Simulation summary

r²SCAN predicts that Fe2SbO6 (space group Cm) has a unit-cell volume (36 atoms) of 375.8 Å³.

r²SCAN predicts that LiPd3H4 (space group I4/mmm, No. 139) has a cell volume V of 133.3 Å³ and a number of formula units Z of 2.

PBE+U gives Na5CoF8 (space group R-3m, No. 166) a cell volume V (hexagonal axes) of 619.5 Å³ and a number of atoms in the cell of 42.

GGA-PBEsol predicts that WP2 (space group C2/m, No. 12) has a volume of the conventional unit cell (Z = 4) of 173.3 Å³ and a volume per atom of 14.44 Å³.

GGA-PBEsol gives Rb6Na2Au4Bi3Sb (space group Cm, No. 8) a unit cell volume of 1115 Å³ and a number of formula units Z of 2.

GGA-PBE gives BiMn2ScO6 (space group R3) a cell volume (hexagonal axes) of 357.6 Å³, a number of formula units Z of 3 and a volume per atom of 11.92 Å³.

r²SCANh predicts that NaCaCdInBr6 (space group R3, No. 146) has a cell volume V (hexagonal axes) of 960.2 Å³ and a number of formula units Z of 3.

r²SCAN gives Sm2Cr2C3 (space group C2/m, No. 12) a volume of the conventional unit cell (14 atoms) of 197.8 Å³.

r²SCAN+D3(BJ) predicts that Ba2AlBiO6 (space group Fm-3m, No. 225) has a unit cell volume of 531.6 Å³ and a number of formula units Z of 4.

GGA-PBEsol gives CoAg3Cu4 (space group P2/m, No. 10) a cell volume V (Z = 1) of 106.5 Å³.

optB86b-vdW predicts that Ir2S3 (space group Pbcn, No. 60) has a volume of the unit cell (20 atoms) of 316.8 Å³ and a volume per atom of 15.84 Å³.

EAM (force field) predicts that FePd5 (space group P4/mmm, No. 123) has a volume of the unit cell of 85.46 Å³ and a number of formula units Z of 1.